With PBEsol+D3, we obtain for ordered K2RbAu2Br0.5Cl0.5 in No. 119 a volume of the unit cell (24 atoms) of 659.6 Å³.
With GGA-PBEsol, we obtain for CuAl3P2S2 in P-4m2 a volume of the unit cell (8 atoms) of 154.0 Å³.
With r²SCAN, we obtain for Pd6Te in No. 166 a volume of the unit cell (hexagonal axes) of 333.9 Å³ and a number of formula units Z of 3.
Calculations on Pb2BiNbO6 in No. 12 with GGA-PBEsol yield a volume of the unit cell of 296.7 Å³ and a number of atoms in the cell of 20.
Calculations on Pb4SnPoS4 in No. 160 with r2SCAN+rVV10 yield a volume of the unit cell (hexagonal axes) of 828.3 Å³ and a number of atoms in the cell of 30.
Calculations on P2S3 in No. 14 with PBE+D3(BJ) yield a volume of the unit cell of 431.3 Å³ and a number of atoms in the cell of 20.
With r2SCAN+U, we obtain for KU2(PO4)3 in R-3c a volume of the unit cell (hexagonal axes) of 1831 Å³ and a number of atoms in the cell of 108.
Calculations on ZnBe(CO3)2 in No. 122 with HSE06 yield a volume of the unit cell (Z = 4) of 428.8 Å³.
Calculations on Cu2Te2Se in No. 166 with r²SCAN yield a volume of the unit cell (hexagonal axes) of 332.6 Å³ and a number of atoms in the cell of 15.
Calculations on BaAg2CuF8 in No. 82 with r²SCAN yield a volume of the unit cell of 332.6 Å³ and a number of formula units Z of 2.
With r²SCAN, we obtain for K2W3S4 in No. 221 a volume of the unit cell (18 atoms) of 397.6 Å³.
Calculations on Ti3Zn2Ga in No. 65 with r²SCAN yield a volume of the unit cell of 185.5 Å³ and a number of formula units Z of 2.
Calculations on WPdSi in No. 107 with PET-OMat-S (machine-learned potential) yield a volume of the unit cell of 86.73 Å³ and a number of formula units Z of 2.
Calculations on ZnAlN in No. 143 with r²SCAN yield a volume of the unit cell of 871.9 Å³, a number of formula units Z of 24 and a volume per atom of 12.11 Å³.
With r²SCAN, we obtain for Ta2Zn4N in P312 a volume of the unit cell of 284.8 Å³, a number of formula units Z of 3 and a volume per atom of 13.56 Å³.
With HSE06, we obtain for Rh10SnGe5 in Pm a volume of the unit cell of 227.4 Å³ and a number of atoms in the cell of 16.